Calculated properties

Q: What does HSE give for C on O's site next to interstitial H in alpha-quartz SiO2 [P3221]?
A: The binding energy (positive if they attract) (C_O(0) + H_i(+1) → C_O–H_i(+1)) is 1.00 eV, the binding energy (positive if they attract) (C_O(-1) + H_i(+1) → C_O–H_i(0)) is 4.51 eV and the binding energy (positive if they attract) (C_O(0) + H_i(-1) → C_O–H_i(-1)) is 4.50 eV.

Q: What does HSE give for a barium substitutional on hafnium neighboring a zirconium substitutional on hafnium in monoclinic hafnium oxide [P2_1/c] (remark: the host may rearrange around Ba_Hf–Zr_Hf(0); the host may rearrange around Ba_Hf(0))?
A: The binding energy (positive if they attract) (between neutral defects) is 0.04 eV.